DFT results

crystal; method; result
cubic Nb(110)/cubic RbMnF₃(110); r2SCAN+rVV10; "minimum atom–atom distance between film and substrate 2.22 Å; interface dipole 0.50 eV"
cubic Pt(111)/monoclinic LaVO₄(001); r2SCAN+rVV10; "minimum atom–atom distance between film and substrate 2.05 Å; interface dipole 0.719 eV"
Fm-3m DyH2(110) on Cm InGa3N4(010) [wurtzite (11-20)]; r2SCAN+rVV10; "minimum atom–atom distance between film and substrate 1.71 Å; interface dipole -2.17 eV"
cubic ThTe(110)/monoclinic BiS₂(110); r2SCAN+rVV10; minimum atom–atom distance between film and substrate 2.69 Å